As0.467Sb1.533Te3 (R-3m), random alloy | r2SCAN+rVV10 | ΔH_f -0.09 eV/atom
MgCoZn2 (I4/mmm) | DFT (r2SCAN) | ΔH_f -0.02 eV/atom
LaNiSn (Pnma) | DFT (r2SCAN) | ΔH_f -0.65 eV/atom
AuBaCaGa (R3m) | WC (remark: doubtful: it includes the strain energy of another functional's geometry) | ΔH_f -0.53 eV/atom
BiHf4Ni4Sb3 (Fmm2) | rVV10 | ΔH_f -0.38 eV/atom
F7SnTa (P2_1/m) | r2SCAN+rVV10 | ΔH_f -3.18 eV/atom
Ba3Ge2MgO8 (P-3m1) | DFT (r2SCAN) | ΔH_f -2.68 eV/atom
La6RuPdPt2 (R3) | DFT (r2SCAN) | ΔH_f -0.73 eV/atom
F6Sn2Zn (C2/m) | r2SCAN+rVV10 | ΔH_f -2.40 eV/atom
AgInTi (Cmcm) | DFT (r2SCAN) | ΔH_f -0.16 eV/atom
AuLiPt4Zn6 (I4/mmm) | MACE-MPA-0 (machine-learned potential) | ΔH_f -0.49 eV/atom
Zr3RuRh2Ga3 (P-62m) | DFT (r2SCAN) | ΔH_f -0.82 eV/atom
AgS4Ta2 (P3m1) | r2SCAN+rVV10 | ΔH_f -1.03 eV/atom
Cu8SrZn4 (I4/mmm) | DFT (r2SCAN) | ΔH_f -0.06 eV/atom
Au2Ga2HfMg2 (R-3m) | vdW-DF-cx (remark: doubtful: it includes the strain energy of another functional's geometry) | ΔH_f -0.41 eV/atom
BiSe6Si2 (P2_1) | r2SCAN+rVV10 | ΔH_f -0.42 eV/atom